Crystal	Space group	Method	Result
LaMgGa2Al	I-4m2	LDA	volume of the unit cell (Z = 2) 202.9 Å³
orthorhombic Hf3Fe4Ge4	#71	r2SCAN	volume of the unit cell (22 atoms) 339.0 Å³
tetragonal Pd2Ge	#139	r2SCAN	volume of the unit cell (Z = 2) 98.66 Å³; volume per atom 16.44 Å³
K4Nb2S11	Pca21	B3LYP	volume of the unit cell (Z = 4) 1969 Å³; volume per atom 28.95 Å³
monoclinic TaVIr10	#12	HSE06	volume of the unit cell 339.0 Å³; number of formula units Z 2
alpha-potassium hydrogen fluoride	#140	BEEF-vdW	volume of the unit cell (16 atoms) 238.2 Å³
h-zirconium ruthenium phosphide	#189	PET-OMat-S (machine-learned potential)	volume of the unit cell 138.1 Å³; number of formula units Z 3
tetragonal Heusler Rh2FeSn	-	RPBE	volume of the unit cell (Z = 2) 124.8 Å³